VCo3Zn2 (P4/mmm) / RPA@r2SCAN (remark: doubtful: it includes the strain energy of another functional's geometry) / E_f -0.04 eV atom⁻¹
rhombohedral caesium metaborate (CsBO2) (R-3c, no. 167), (0001)-oriented surface / r2SCAN+rVV10 / surface energy γ 0.32 J m⁻²
cubic RhHo (Pm-3m, no. 221) / optB88-vdW / E_f -0.97 eV atom⁻¹; vs observed: formation enthalpy = -174 kJ/mol (298 K, high temperature calorimetry)
BeZnSeTe (R3m), +4.5% uniaxial strain along [1-100], other dimensions held / r2SCAN meta-GGA / mean distance to the closest neighbouring atom 2.362 Å / shortest Se–neighbor distance in the first coordination shell 2.234 Å / distance from Se to its farthest first-shell neighbor 2.527 Å
CaTeO4 (Pbcn) / r2SCAN meta-GGA / E above hull 0.0 meV atom⁻¹ / cohesive energy (E_coh) 4.58 eV atom⁻¹ / density 4.63 g/cm³ / energy of formation including the spin-orbit interaction -1.952 eV atom⁻¹
NiO2 (R-3m), electrons / HSE06 + SOC / maximum power factor per unit relaxation time (PF/τ) at 300 K 25 ×10¹⁰ W/(m K² s) / maximum power factor per unit relaxation time (PF/τ) at 600 K 63 ×10¹⁰ W/(m K² s) / maximum power factor per unit relaxation time (PF/τ) at 900 K 96 ×10¹⁰ W/(m K² s)
monoclinic HfY2CaAs4 (P2/m, no. 10), La substituting for Ca (La_Ca), 1 in 4 / mBEEF / electronic density of states near the Fermi level (within about 0.4 eV) 0.132 states/eV per atom
monoclinic YCBr (C2/m, no. 12) / r2SCAN meta-GGA / minimum ħω_p over polarizations 0.33 eV / ratio of the second-largest to the largest principal plasma energy 0.74 / flat-surface absorptance averaged over the solar spectrum 54 % / light transmittance τv of a layer of thickness 10 nm under daylight illumination 94 % / −Re(ε)/Im(ε) at a wavelength of 633 nm 0.00 / reflectance at 633 nm 35 %
monoclinic TiMnCa2O6 (P21/c, no. 14) / r2SCAN+U / Vzz at the Ca nucleus -2.02 ×10²¹ V/m² / EFG asymmetry parameter η at the Ca site 0.68 / absolute value of eQV_zz/h at the calcium nucleus 1.99 MHz / Ca NQR frequency ν_NQR (highest line) 0.405 MHz / Vzz at the Mn nucleus -0.29 ×10²¹ V/m² / EFG asymmetry parameter η at the Mn site 0.24
rhombohedral TaCr3Cu2S8 (R-3m, no. 166), (0001)-oriented surface, a half-occupied layer of S termination above S / r2SCAN meta-GGA / workfunction 6.04 eV
monoclinic Sr2SeO4F2 (C2/c, no. 15), at 300 K / r2SCAN meta-GGA / median heat-carrier MFP 6.9 nm / median vg of heat-carrying phonons 2.2 km s⁻¹ / median phonon lifetime (heat-carrying modes) 3.0 ps
tetragonal ScYSb (P4/nmm, no. 129), (101)-oriented surface, Sb termination above Sc / r2SCAN meta-GGA / surface energy γ 1.26 J m⁻²
FePd3 (R-3m) / r2SCAN meta-GGA / V/N 14.4 A^3/atom
hexagonal Co3Mo2Si (P63/mmc, no. 194) / r2SCAN meta-GGA / real relative permittivity (n² − k²) at 633 nm 5.0 / imaginary part of the dielectric function at 633 nm 35
monoclinic CdTlKSe3 (Cc, no. 9) / r2SCAN+rVV10 / V/N 30.6 A^3/atom
monoclinic UO2(H2AsO4)2·H2O (C2/c, no. 15) / r2SCAN+rVV10 / bulk/shear modulus ratio 1.91 / vl 3.65 km s⁻¹ / sound velocity vT (shear mode) 2.03 km s⁻¹ / Debye sound velocity vD 2.26 km s⁻¹ / Debye temperature 308 K / minimum lattice thermal conductivity κ_min 0.90 W/(m K)
rhombohedral MnNiF6 (R-3, no. 148) / r2SCAN+U / energy separation between the spin-up and spin-down valence band maxima 0.28 eV / fully spin-polarised energy range at the bottom of the conduction band 0.96 eV
orthorhombic PtSc (Cmcm, no. 63) / r2SCAN meta-GGA / number of 3d electrons per scandium atom in filled states 1.8 / band center ε_3d − EF of occupied Sc states -2.75 eV / number of 5d electrons per platinum atom in filled states 9.0 / band center ε_5d − EF of occupied Pt states -3.70 eV
F-43m TmNiSb(110) on P63/mmc K3Bi(10-10) / r2SCAN+rVV10 with HSE06 band edges (remark: 4f levels left out) / conduction band offset Ec(TmNiSb) − Ec(K3Bi) 0.81 eV
hexagonal InBa3Cl3F6 (P63/m, no. 176), (31-40)-oriented surface, 2 Cl termination above BaCl (out of BaClF6), 2 F (out of BaClF6), Ba, Ba, In, 2 Cl, BaClF4 (out of BaClF6), 6 F (out of BaClF6) and Ba, from the bulk band edges / r2SCAN meta-GGA / surface ionisation energy 6.94 eV
trigonal Ti2Pb2K2O7 (P-3, no. 147) / r2SCAN meta-GGA / number of 3p electrons per potassium atom in filled states 6.0 / VBM-referenced center of mass of the occupied K 3p partial DOS -11.60 eV / number of 6s electrons per lead atom in filled states 1.6 / VBM-referenced center of mass of the occupied Pb 6s partial DOS -5.39 eV / number of 6p electrons per lead atom in filled states 1.2 / VBM-referenced center of mass of the occupied Pb 6p partial DOS -2.19 eV
cubic FeV3 (Pm-3n, no. 223), Cr substituting for Fe (Cr_Fe), 1 in 8 / GGA-PBEsol / substitution energy E_sub 0.87 eV
monoclinic Pb2NbO8Se2Cl (P21, no. 4), Pb on the Nb site (Pb_Nb) / r2SCAN with HSE06 band edges (remark: further charges may be stable) / N_unpaired (q = 0) 1 / N_unpaired (q = -1) 0.00
triclinic Ga4In2NP4As (P1, no. 1), +0.5% biaxial strain in the (100) plane / HSE06 hybrid DFT / lowest zone-center optical phonon frequency (negative if imaginary) 70.58 cm-1
triclinic IrSi3As2 (P1, no. 1), at 600 K / r2SCAN meta-GGA / force from third-order IFCs as % of that from second-order IFCs at classical thermal displacements 20 / Γ_4ph as a percentage of Γ_total for heat-carrying phonons 6 / percentage of lattice thermal conductivity from wave-like tunnelling 1
Sc2MoO6 (P42/mnm) / r2SCAN meta-GGA / Vzz at the Sc nucleus 1.59 ×10²¹ V/m² / EFG asymmetry parameter η at the Sc site 0.00 / absolute value of eQV_zz/h at the scandium nucleus 8.47 MHz / Sc NQR frequency ν_NQR (highest line) 1.81 MHz / Vzz at the Mo nucleus -3.59 ×10²¹ V/m² / EFG asymmetry parameter η at the Mo site 0.41
trigonal RePaMnO6 (P-31c, no. 163) / r2SCAN+U shifted to the HSE06 gap / static refractive index n(0) 2.55 / high-frequency relative permittivity 6.51 / n(589 nm) 1.64 / long-wavelength Δn 0.405 / refractive-index anisotropy at 589 nm 0.496 / direct optical absorption onset E_onset at 1 μm⁻¹ 1.57 eV
Zr3Cu4Si2 on CdSe(0001) / r2SCAN with HSE06 band edges (remark: this method failed its lab check) / Ec − EF at the interface -0.43 eV / EF − Ev at the interface 1.85 eV
rhombohedral Ge8Te7Se (R3m, no. 160) / r2SCAN+rVV10 / average on-site harmonic force constant for germanium 65 N/m / average on-site harmonic force constant for tellurium 81 N/m / average on-site harmonic force constant for selenium 72 N/m
rhombohedral GaSiTe (R-3m, no. 166), p-type conduction / r2SCAN + SOC (remark: The undoped crystal's own electrons and holes change the coefficient by 10 μV/K or more up to 10¹⁸ per cm³ at 900 K, and the second set's often at heavier doping and lower temperature too. Those values hang on the gap, and on giving electrons and holes the same relaxation time. r2SCAN usually makes a gap too narrow. HSE06 gives these bands a gap of 1.08 eV) / maximum power factor per unit relaxation time (PF/τ) at 300 K 3.1 ×10¹⁰ W/(m K² s) / maximum power factor per unit relaxation time (PF/τ) at 600 K 8.6 ×10¹⁰ W/(m K² s) / maximum power factor per unit relaxation time (PF/τ) at 900 K 15 ×10¹⁰ W/(m K² s)
hexagonal Cu3Ag2Pt (P-6m2, no. 187) / r2SCAN meta-GGA / density 11.71 g/cm³ / mean distance to the closest neighbouring atom 2.688 Å / a 2.738 Å / c-axis length 13.13 Å / average nearest-neighbor distance at the 12-coordinate Ag site 2.730 Å
rhombohedral Au2AgBa6N (R3, no. 146) / r2SCAN meta-GGA / Drude plasma frequency 1.19 eV / √⟨v_F²⟩ 1.86 ×10⁵ m/s / electrical resistivity times electron MFP 69.4 ×10⁻¹⁶ Ω m² / min. plasma freq. 1.08 eV / ħω_p (max) 1.40 eV / resistivity scaling figure of merit ρλ for the best axis 53.7 ×10⁻¹⁶ Ω m²